Calculated properties

LaY2RhPd2In3 (space group Amm2, #38)
functional: DFT-LDA
unit cell volume (18 atoms): 379.4 Å³

Ba8Zn4N4SbAs2P (space group Cm, #8)
functional: DFT (PBEsol)
cell volume (Z = 2): 1025 Å³

InSnO3 (space group P-31m)
functional: BLYP
cell volume (10 atoms): 188.1 Å³

ordered Sc0.75Al0.25N (space group P-43m, #215)
functional: PET-MAD-S 1.6 (machine-learned potential)
unit-cell volume (8 atoms): 107.0 Å³

tetragonal gamma-lithium aluminate
functional: HSEsol
unit cell volume (16 atoms): 163.4 Å³

Y3Zn11 (space group Immm, #71)
functional: DFT (r2SCAN)
cell volume (Z = 2): 487.8 Å³
volume per atom: 17.42 Å³

InGaPSb (space group Pmm2, #25)
functional: CHGNet 0.3.0 (machine-learned potential)
remark: doubtful: it relaxed to a cell whose proportions differ from the given one's by over 8%
cell volume V: 109.5 Å³
number of formula units Z: 1

CaFeO3 (space group P21/m)
functional: r2SCAN+U
cell volume (Z = 2): 107.3 Å³
volume per atom: 10.73 Å³

LiNi5 (space group P-62m, #189)
functional: DFT (PBEsol)
cell volume: 62.52 Å³
number of formula units Z: 1

PbB4O7 (space group Pmn21)
functional: DFT (PBE)
conventional cell volume: 211.9 Å³
number of atoms in the cell: 24
volume per atom: 8.830 Å³

HfZr5Au2N2 (space group I4/mmm, #139)
functional: PET-OMat-S (machine-learned potential)
volume of the unit cell: 352.0 Å³
number of formula units Z: 2
volume per atom: 17.60 Å³

Pd3Cu3Si2 (space group Pmmm)
functional: SevenNet-l3i5 (machine-learned potential)
unit-cell volume (8 atoms): 106.0 Å³

In2GaP2As (space group P3m1, #156)
functional: PBEsol+D3(BJ)
conventional cell volume (6 atoms): 143.3 Å³

BiCu3O2(SeO3)2Cl (space group Pmmn, #59)
functional: revPBE+D3
conventional cell volume (Z = 2): 446.1 Å³
volume per atom: 14.87 Å³

TmIn3 (space group Pm-3m, #221)
functional: PET-OMat-S (machine-learned potential)
cell volume: 99.36 Å³
number of atoms in the cell: 4

In3AlGa2P6 (space group Cm)
functional: GFN1-xTB (tight binding)
unit cell volume: 573.3 Å³
number of atoms in the cell: 24

Ti2NbAl5 (space group P4/mmm, #123)
functional: DFT (r2SCAN)
cell volume V: 127.5 Å³
number of atoms in the cell: 8
volume per atom: 15.94 Å³

LiCH3S3 (space group Pna2_1, #33)
functional: r2SCAN+D4
unit cell volume: 589.8 Å³
number of atoms in the cell: 32
volume per atom: 18.43 Å³

Ti2GaSeS2 (space group C2, #5)
functional: PET-OMAD-S (machine-learned potential)
cell volume V: 193.2 Å³
number of formula units Z: 2

Mo2RhNi (space group Pmmn, #59)
functional: DFT (PBEsol)
unit cell volume: 108.0 Å³
number of formula units Z: 2

Ag6GeSO8 (space group I41/amd)
functional: DFT (PBEsol)
unit cell volume (Z = 4): 865.6 Å³

RbPbIn2Br5 (space group Cmc2_1, #36)
functional: r2SCAN+rVV10
unit cell volume (Z = 4): 1394 Å³
volume per atom: 38.71 Å³

AgFeF5 (space group C2/c, #15)
functional: r2SCAN+U
unit cell volume: 402.9 Å³
number of atoms in the cell: 28

Li2NiSnO4 (space group P2/m)
functional: DFT (r2SCAN)
unit cell volume (8 atoms): 77.84 Å³

BaSrHfS4 (space group P21/m)
functional: DFT (r2SCAN)
unit cell volume: 408.9 Å³
number of atoms in the cell: 14

Cr2Ir2C (space group R-3m, #166)
functional: DFT (PBEsol)
cell volume (hexagonal axes, 15 atoms): 167.3 Å³

Ni6Zn5Al (space group P2/m, #10)
functional: DFT (r2SCAN)
unit cell volume (12 atoms): 139.1 Å³
volume per atom: 11.59 Å³

Ag2B2S2TeSe (space group C2, #5)
functional: MACE-MPA-0 (machine-learned potential)
remark: doubtful: it relaxed to a cell whose proportions differ from the given one's by over 8%
unit cell volume: 303.3 Å³
number of formula units Z: 2

ordered Sn0.5Ge0.5 (space group Fm-3m, #225)
functional: PET-MAD-S 1.6 (machine-learned potential)
unit-cell volume: 191.5 Å³
number of atoms in the cell: 8

V2Al3 (space group C2/m, #12)
functional: DFT (r2SCAN)
unit cell volume: 143.4 Å³
number of formula units Z: 2

Sc5Ag4Sn (space group P4/mmm, #123)
functional: hybrid DFT (HSE06)
cell volume (Z = 1): 207.1 Å³

CsTh2Sb3 (space group P-3m1, #164)
functional: DFT (r2SCAN)
cell volume V: 236.3 Å³
number of atoms in the cell: 6